DFT results

Bi2Rh2La (P4/nmm, tetragonal) was studied in DFT (r2SCAN), where its log moment slope with log volume equals 2.04 and its hydrostatic bulk modulus equals 104 GPa.

Within DFT (r2SCAN), Al5NiMnZr (I4mm, tetragonal) is found to have a log moment slope with log volume of 1.19.

CuTiLa2As2O2 (P-4m2, tetragonal) was studied in DFT (r2SCAN), where its log moment slope with log volume equals 1.85 and its hydrostatic bulk modulus equals 83.1 GPa.

Within r2SCAN+U, RhMnCa2O6 (P21/m, monoclinic) is found to have a log moment slope with log volume of 1.26 and a hydrostatic bulk modulus of 179 GPa.

Within DFT (r2SCAN), Cu2Nb3Ti2 (C2/m, monoclinic) is found to have a log moment slope with log volume of 1.67 and a hydrostatic bulk modulus of 146 GPa.

MnFeAl2 (P4/mmm) was studied in DFT (r2SCAN), where its log moment slope with log volume equals 0.87 and its hydrostatic bulk modulus equals 119 GPa.

Pt4NiV3 (Pmmm, orthorhombic) was studied in DFT (r2SCAN), where its log moment slope with log volume equals 3.33 and its hydrostatic bulk modulus equals 218 GPa.

AgPd9Cr2 (P4/mmm, tetragonal) was studied in DFT (r2SCAN), where its log moment slope with log volume equals 0.58 and its hydrostatic bulk modulus equals 165 GPa.